Computed values

According to HSE06 hybrid DFT, the Y 3d5/2 core level of Y2C3 [I-43d] has a BE relative to E_F of 154.75 eV.

According to r2SCAN meta-GGA, the 4f core orbital of iridium in cubic Ir3Ge7 [Im-3m, #229] (reference: iridium, in space group 225) has a BE relative to E_F of 61.11 eV, a core-level binding energy shift of 0.31 eV, an initial-state component of the XPS chemical shift of -0.04 eV and a screening correction to the initial-state core-level shift of 0.35 eV.

At the r2SCAN meta-GGA level, the Ge 3d core level of hexagonal Ge2Sb2Te5 [P-3m1] (reference: germanium, in space group 227) shows a BE relative to E_F of 29.95 eV, a core-level binding energy shift of 0.59 eV, an initial-state component of the XPS chemical shift of 0.61 eV and a screening correction to the initial-state core-level shift of -0.02 eV.

At the r2SCAN meta-GGA level, the 2p core orbital of chromium in A15 Cr3Ge (reference: chromium, in space group 229) shows a BE relative to E_F of 573.64 eV, a core-level binding energy shift of -0.62 eV, an initial-state component of the XPS chemical shift of -0.51 eV and a screening correction to the initial-state core-level shift of -0.10 eV.

According to r2SCAN meta-GGA, the Ni 2p core level of L12 MnNi3 [Pm-3m] (reference: NiAl, in space group 221) has a BE relative to E_F of 852.28 eV, a core-level binding energy shift of -0.52 eV, an initial-state component of the XPS chemical shift of -0.09 eV and a screening correction to the initial-state core-level shift of -0.43 eV.

According to r2SCAN meta-GGA, the Ti 2p core level of rock-salt TiN [Fm-3m] (reference: titanium, in space group 194) has a BE relative to E_F of 454.76 eV, a core-level binding energy shift of 0.96 eV, an initial-state component of the XPS chemical shift of 1.05 eV and a screening correction to the initial-state core-level shift of -0.10 eV.

According to r2SCAN meta-GGA, the 2p core orbital of chromium in chromium aluminium carbide MAX phase [P63/mmc, #194] (reference: chromium, in space group 229) has a BE relative to E_F of 573.75 eV, a core-level binding energy shift of -0.51 eV, an initial-state component of the XPS chemical shift of -0.34 eV and a screening correction to the initial-state core-level shift of -0.18 eV.

According to r2SCAN meta-GGA, the 3d core orbital of tellurium in trigonal SbTe [P-3m1, #164] (reference: NiTe2, in space group 164) has a BE relative to E_F of 572.89 eV, a core-level binding energy shift of 0.27 eV, an initial-state component of the XPS chemical shift of -0.02 eV and a screening correction to the initial-state core-level shift of 0.29 eV.

At the HSE06 hybrid DFT level, the Sb 3d5/2 core level of rhombohedral Sb [R-3m] shows a BE relative to E_F of 525.65 eV.

According to r2SCAN meta-GGA, the 2p core orbital of iron in cubic Fe11Si5 [Pm-3m, #221] (reference: LaFePO, in space group 129) has a BE relative to E_F of 707.05 eV, a core-level binding energy shift of 0.25 eV, an initial-state component of the XPS chemical shift of 0.07 eV and a screening correction to the initial-state core-level shift of 0.18 eV.

According to r2SCAN meta-GGA, the Cd 3d core level of stannite Cu2CdSnSe4 [I-42m] (reference: cadmium, in space group 194) has a BE relative to E_F of 405.05 eV, a core-level binding energy shift of -0.15 eV, an initial-state component of the XPS chemical shift of -0.77 eV and a screening correction to the initial-state core-level shift of 0.62 eV.

At the r2SCAN meta-GGA level, the Ca 2p core level of Ca4IrO6 [R-3c] (reference: calcium, in space group 225) shows a BE relative to E_F of 344.98 eV, a core-level binding energy shift of -1.22 eV, an initial-state component of the XPS chemical shift of -2.93 eV and a screening correction to the initial-state core-level shift of 1.70 eV.

At the r2SCAN meta-GGA level, the 2p core orbital of copper in orthorhombic Cu3Si (tricopper silicide) [Pmm2, #25] (reference: copper, in space group 225) shows a BE relative to E_F of 933.35 eV, a core-level binding energy shift of 0.65 eV, an initial-state component of the XPS chemical shift of 0.68 eV and a screening correction to the initial-state core-level shift of -0.03 eV.

At the r2SCAN meta-GGA level, the Sc 2p core level of ScAu3 [Pmmn] (reference: scandium, in space group 194) shows a BE relative to E_F of 399.26 eV, a core-level binding energy shift of 0.96 eV, an initial-state component of the XPS chemical shift of 0.82 eV and a screening correction to the initial-state core-level shift of 0.14 eV.

According to r2SCAN meta-GGA, the B 1s core level of Y2B3C2 [Cmmm] (reference: ZrB2, in space group 191) has a BE relative to E_F of 187.67 eV, a core-level binding energy shift of -0.23 eV, an initial-state component of the XPS chemical shift of -0.25 eV and a screening correction to the initial-state core-level shift of 0.02 eV.

At the r2SCAN meta-GGA level, the 3d core orbital of zirconium in hexagonal Zr2Fe3Ge [P63/mmc, #194] (reference: zirconium, in space group 194) shows a BE relative to E_F of 178.83 eV, a core-level binding energy shift of 0.03 eV, an initial-state component of the XPS chemical shift of -0.14 eV and a screening correction to the initial-state core-level shift of 0.17 eV.

At the HSE06 hybrid DFT level, the 3d5/2 core orbital of germanium in monoclinic Ti2GeSi [P21/m, #11] shows a BE relative to E_F of 28.82 eV.

According to r2SCAN meta-GGA, the 2p core orbital of nickel in D022 VNi3 (reference: NiAl, in space group 221) has a BE relative to E_F of 852.60 eV, a core-level binding energy shift of -0.20 eV, an initial-state component of the XPS chemical shift of 0.10 eV and a screening correction to the initial-state core-level shift of -0.30 eV.

At the r2SCAN meta-GGA level, the 2p core orbital of silicon in L21 Fe2MnSi (reference: silicon, in space group 227) shows a BE relative to E_F of 99.09 eV, a core-level binding energy shift of 0.30 eV, an initial-state component of the XPS chemical shift of 0.36 eV and a screening correction to the initial-state core-level shift of -0.06 eV.

According to r2SCAN meta-GGA, the 3d core orbital of strontium in Ruddlesden-Popper distrontium iridium tetroxide (reference: strontium, in space group 225) has a BE relative to E_F of 132.33 eV, a core-level binding energy shift of -1.87 eV, an initial-state component of the XPS chemical shift of -2.97 eV and a screening correction to the initial-state core-level shift of 1.10 eV.